Calculated properties

Ti2Cl3I3 in Amm2 | PBEsol+DMFT | largest lasting moment of a d shell in the paramagnet: 0.573 μB | largest instantaneous moment of a d shell: 1.484 μB